Simulation summary

| Formula | Space group | Functional | Resistivity × MFP, worst axis [×10⁻¹⁶ Ω m²] |
|---|---|---|---|
| BaCuZnGa | R3m, no. 160 | DFT-r2SCAN | 24.9 |
| ScMg3Ag | C2/m, no. 12 | DFT-r2SCAN | 20.7 |
| Y3CuIn3Ge2 | P-62m, no. 189 | DFT-r2SCAN | 23.9 |
| ScMn4Al8 | I4/mmm, no. 139 | DFT-r2SCAN | 37.7 |